orthorhombic Mo2MnB2 [Immm] by r2SCAN -> Fermi-level DOS projected onto Mo 4d orbitals (per eV per Mo atom) 0.62, Fermi-level DOS projected onto Mn 3d orbitals (per eV per Mn atom) 0.83, Fermi-level DOS projected onto B 2p orbitals (per eV per B atom) 0.084
tetragonal Y2VPd9 [P4/mmm] by r2SCAN -> Fermi-level DOS projected onto Y 4d orbitals (per eV per Y atom) 0.21, Fermi-level DOS projected onto V 3d orbitals (per eV per V atom) 1.63, Fermi-level DOS projected onto Pd 4d orbitals (per eV per Pd atom) 0.14
Ca2Cu3Ga4Al [P-4m2] by r2SCAN -> Fermi-level DOS projected onto Ca 3d orbitals (per eV per Ca atom) 0.36, Fermi-level DOS projected onto Cu 3d orbitals (per eV per Cu atom) 0.11, Fermi-level DOS projected onto Ga 4s orbitals (per eV per Ga atom) 0.041, Fermi-level DOS projected onto Ga 4p orbitals (per eV per Ga atom) 0.48, Fermi-level DOS projected onto Al 3p orbitals (per eV per Al atom) 0.25
orthorhombic La2Pt5Ga3 [Ibam] by r2SCAN -> Fermi-level DOS projected onto La 5d orbitals (per eV per La atom) 0.75, Fermi-level DOS projected onto La 4f orbitals (per eV per La atom) 0.095, Fermi-level DOS projected onto Pt 5d orbitals (per eV per Pt atom) 0.25, Fermi-level DOS projected onto Ga 4s orbitals (per eV per Ga atom) 0.069, Fermi-level DOS projected onto Ga 4p orbitals (per eV per Ga atom) 0.45
tetragonal MnPd5Ag2 [I4/mmm] by r2SCAN -> Fermi-level DOS projected onto Mn 3d orbitals (per eV per Mn atom) 0.17, Fermi-level DOS projected onto Pd 4d orbitals (per eV per Pd atom) 0.86, Fermi-level DOS projected onto Ag 4d orbitals (per eV per Ag atom) 0.078
rhombohedral TaV3Te8 [R-3m] by r2SCAN+rVV10 -> Fermi-level DOS projected onto Ta 5d orbitals (per eV per Ta atom) 0.35, Fermi-level DOS projected onto V 3d orbitals (per eV per V atom) 1.34, Fermi-level DOS projected onto Te 5s orbitals (per eV per Te atom) 0.003, Fermi-level DOS projected onto Te 5p orbitals (per eV per Te atom) 0.21
tetragonal RbAu4Ga4 [I4/m] by r2SCAN -> Fermi-level DOS projected onto Au 5d orbitals (per eV per Au atom) 0.041, Fermi-level DOS projected onto Ga 4s orbitals (per eV per Ga atom) 0.023, Fermi-level DOS projected onto Ga 4p orbitals (per eV per Ga atom) 0.25
orthorhombic TaPdB [Cmcm] by r2SCAN -> Fermi-level DOS projected onto Ta 5d orbitals (per eV per Ta atom) 0.61, Fermi-level DOS projected onto Pd 4d orbitals (per eV per Pd atom) 0.23, Fermi-level DOS projected onto B 2p orbitals (per eV per B atom) 0.066
hexagonal Pu5Pb4 [P6_3/mcm] by r2SCAN -> Fermi-level DOS projected onto Pu 6d orbitals (per eV per Pu atom) 0.23, Fermi-level DOS projected onto Pu 5f orbitals (per eV per Pu atom) 1.79, Fermi-level DOS projected onto Pb 6s orbitals (per eV per Pb atom) 0.010, Fermi-level DOS projected onto Pb 6p orbitals (per eV per Pb atom) 0.26
trigonal Zr10Ge7 [P-31m] by r2SCAN -> Fermi-level DOS projected onto Zr 4d orbitals (per eV per Zr atom) 0.67, Fermi-level DOS projected onto Ge 4s orbitals (per eV per Ge atom) 0.004, Fermi-level DOS projected onto Ge 4p orbitals (per eV per Ge atom) 0.092
monoclinic Nb2V3P2 [C2/m] by r2SCAN -> Fermi-level DOS projected onto Nb 4d orbitals (per eV per Nb atom) 0.67, Fermi-level DOS projected onto V 3d orbitals (per eV per V atom) 1.19, Fermi-level DOS projected onto P 3p orbitals (per eV per P atom) 0.070
monoclinic Cu2Ag3In4 [C2/m] by r2SCAN -> Fermi-level DOS projected onto Cu 3d orbitals (per eV per Cu atom) 0.073, Fermi-level DOS projected onto Ag 4d orbitals (per eV per Ag atom) 0.047, Fermi-level DOS projected onto In 5s orbitals (per eV per In atom) 0.094, Fermi-level DOS projected onto In 5p orbitals (per eV per In atom) 0.39
orthorhombic LaRhSn2 [Cmcm] by r2SCAN -> Fermi-level DOS projected onto La 5d orbitals (per eV per La atom) 0.56, Fermi-level DOS projected onto La 4f orbitals (per eV per La atom) 0.085, Fermi-level DOS projected onto Rh 4d orbitals (per eV per Rh atom) 0.42, Fermi-level DOS projected onto Sn 5s orbitals (per eV per Sn atom) 0.038, Fermi-level DOS projected onto Sn 5p orbitals (per eV per Sn atom) 0.28
Nb3V3Sn2 [Pmm2] by r2SCAN -> Fermi-level DOS projected onto Nb 4d orbitals (per eV per Nb atom) 0.86, Fermi-level DOS projected onto V 3d orbitals (per eV per V atom) 1.34, Fermi-level DOS projected onto Sn 5s orbitals (per eV per Sn atom) 0.021, Fermi-level DOS projected onto Sn 5p orbitals (per eV per Sn atom) 0.18
cubic MgTaCo2 [Fm-3m] by r2SCAN -> Fermi-level DOS projected onto Ta 5d orbitals (per eV per Ta atom) 0.34, Fermi-level DOS projected onto Co 3d orbitals (per eV per Co atom) 0.23
PtAgAu3 [C2/c] by r2SCAN -> Fermi-level DOS projected onto Pt 5d orbitals (per eV per Pt atom) 0.38, Fermi-level DOS projected onto Ag 4d orbitals (per eV per Ag atom) 0.046, Fermi-level DOS projected onto Au 5d orbitals (per eV per Au atom) 0.094
orthorhombic CaPd3Al5 [Cmcm] by r2SCAN -> Fermi-level DOS projected onto Ca 3d orbitals (per eV per Ca atom) 0.33, Fermi-level DOS projected onto Pd 4d orbitals (per eV per Pd atom) 0.15, Fermi-level DOS projected onto Al 3p orbitals (per eV per Al atom) 0.32
monoclinic La5NbN6 [C2/m] by r2SCAN -> Fermi-level DOS projected onto La 5d orbitals (per eV per La atom) 0.38, Fermi-level DOS projected onto La 4f orbitals (per eV per La atom) 0.058, Fermi-level DOS projected onto Nb 4d orbitals (per eV per Nb atom) 0.19, Fermi-level DOS projected onto N 2p orbitals (per eV per N atom) 0.070
tetragonal Fe2Rh5Cu [I4/mmm] by r2SCAN -> Fermi-level DOS projected onto Fe 3d orbitals (per eV per Fe atom) 0.38, Fermi-level DOS projected onto Rh 4d orbitals (per eV per Rh atom) 0.72, Fermi-level DOS projected onto Cu 3d orbitals (per eV per Cu atom) 0.14
orthorhombic La3GeSe2 [Immm] by r2SCAN+rVV10 -> Fermi-level DOS projected onto La 5d orbitals (per eV per La atom) 0.47, Fermi-level DOS projected onto La 4f orbitals (per eV per La atom) 0.082, Fermi-level DOS projected onto Ge 4s orbitals (per eV per Ge atom) 0.002, Fermi-level DOS projected onto Ge 4p orbitals (per eV per Ge atom) 0.16, Fermi-level DOS projected onto Se 4p orbitals (per eV per Se atom) 0.047
triclinic Pd8GaSe2 [P-1] by r2SCAN -> Fermi-level DOS projected onto Pd 4d orbitals (per eV per Pd atom) 0.36, Fermi-level DOS projected onto Ga 4s orbitals (per eV per Ga atom) 0.070, Fermi-level DOS projected onto Ga 4p orbitals (per eV per Ga atom) 0.27, Fermi-level DOS projected onto Se 4p orbitals (per eV per Se atom) 0.55
orthorhombic Ba2Pd3Si5 [Ibam] by r2SCAN -> Fermi-level DOS projected onto Ba 5d orbitals (per eV per Ba atom) 0.44, Fermi-level DOS projected onto Pd 4d orbitals (per eV per Pd atom) 0.21, Fermi-level DOS projected onto Si 3p orbitals (per eV per Si atom) 0.41
Ca2Mg6Zn [C2/m] by r2SCAN -> Fermi-level DOS projected onto Ca 3d orbitals (per eV per Ca atom) 0.69, Fermi-level DOS projected onto Zn 3d orbitals (per eV per Zn atom) 0.004
tetragonal Y3Zn2 [P4/mbm] by r2SCAN -> Fermi-level DOS projected onto Y 4d orbitals (per eV per Y atom) 0.66, Fermi-level DOS projected onto Zn 3d orbitals (per eV per Zn atom) 0.008
trigonal Pt6CuZn10 [P-31m] by r2SCAN -> Fermi-level DOS projected onto Pt 5d orbitals (per eV per Pt atom) 0.21, Fermi-level DOS projected onto Cu 3d orbitals (per eV per Cu atom) 0.12, Fermi-level DOS projected onto Zn 3d orbitals (per eV per Zn atom) 0.009
orthorhombic SrCaPdCu [Amm2] by r2SCAN -> Fermi-level DOS projected onto Sr 4d orbitals (per eV per Sr atom) 0.47, Fermi-level DOS projected onto Ca 3d orbitals (per eV per Ca atom) 0.29, Fermi-level DOS projected onto Pd 4d orbitals (per eV per Pd atom) 0.11, Fermi-level DOS projected onto Cu 3d orbitals (per eV per Cu atom) 0.044
HoAl3 [R-3m] by r2SCAN -> Fermi-level DOS projected onto Ho 5d orbitals (per eV per Ho atom) 0.39, Fermi-level DOS projected onto Al 3p orbitals (per eV per Al atom) 0.19
monoclinic CuAu6Al3 [P2_1/m] by r2SCAN -> Fermi-level DOS projected onto Cu 3d orbitals (per eV per Cu atom) 0.091, Fermi-level DOS projected onto Au 5d orbitals (per eV per Au atom) 0.073, Fermi-level DOS projected onto Al 3p orbitals (per eV per Al atom) 0.34
tetragonal Ti8PdAg3 [P4/mmm] by r2SCAN -> Fermi-level DOS projected onto Ti 3d orbitals (per eV per Ti atom) 0.58, Fermi-level DOS projected onto Pd 4d orbitals (per eV per Pd atom) 0.19, Fermi-level DOS projected onto Ag 4d orbitals (per eV per Ag atom) 0.038
CrFe2As6 [P2/m] by r2SCAN -> Fermi-level DOS projected onto Cr 3d orbitals (per eV per Cr atom) 1.12, Fermi-level DOS projected onto Fe 3d orbitals (per eV per Fe atom) 0.30, Fermi-level DOS projected onto As 4s orbitals (per eV per As atom) 0.006, Fermi-level DOS projected onto As 4p orbitals (per eV per As atom) 0.11
Cu5SnAs [P4/mmm] by r2SCAN -> Fermi-level DOS projected onto Cu 3d orbitals (per eV per Cu atom) 0.11, Fermi-level DOS projected onto Sn 5s orbitals (per eV per Sn atom) 0.078, Fermi-level DOS projected onto Sn 5p orbitals (per eV per Sn atom) 0.47, Fermi-level DOS projected onto As 4s orbitals (per eV per As atom) 0.023, Fermi-level DOS projected onto As 4p orbitals (per eV per As atom) 0.42
CoPd9Zn2 [P4/mmm] by r2SCAN -> Fermi-level DOS projected onto Co 3d orbitals (per eV per Co atom) 0.97, Fermi-level DOS projected onto Pd 4d orbitals (per eV per Pd atom) 1.04, Fermi-level DOS projected onto Zn 3d orbitals (per eV per Zn atom) 0.011